compound & symmetry & method & N(E$_F$) including spin-orbit coupling [per eV per atom] \\
\hline
hexagonal Ti$_4$AlC$_2$Bi & P-6m2 & r2SCAN & 0.39 \\